DFT results

Within r²SCAN, hexagonal GaNi3La2 (space group P63/mmc) is found to have a Re(ε) at 633 nm of -5.9 and an imaginary part of the relative permittivity at 633 nm of 23.
tetragonal Rh3MoMg2 (space group P4/mmm) was studied in r²SCAN, where its Re(ε) at 633 nm equals -8.9 and its imaginary part of the relative permittivity at 633 nm equals 25.
AgCu3Se2 (space group C2/m) was studied in r²SCAN, where its Re(ε) at 633 nm equals 11 and its imaginary part of the relative permittivity at 633 nm equals 12.
Within r²SCAN, monoclinic AuMg2Sr2 (space group C2/c) is found to have a Re(ε) at 633 nm of -8.1 and an imaginary part of the relative permittivity at 633 nm of 10.
monoclinic InPt2Sr2 (space group C2/c) was studied in r²SCAN, where its Re(ε) at 633 nm equals -2.6 and its imaginary part of the relative permittivity at 633 nm equals 16.
Within r²SCAN, hexagonal PtTi2As2 (space group P63/mmc) is found to have a Re(ε) at 633 nm of 2.3 and an imaginary part of the relative permittivity at 633 nm of 19.
La2YSn7 (space group Cmmm) was studied in r²SCAN, where its Re(ε) at 633 nm equals -3.3 and its imaginary part of the relative permittivity at 633 nm equals 22.
Within r²SCAN, monoclinic Pd4TaMg (space group C2/m) is found to have a Re(ε) at 633 nm of 2.6 and an imaginary part of the relative permittivity at 633 nm of 22.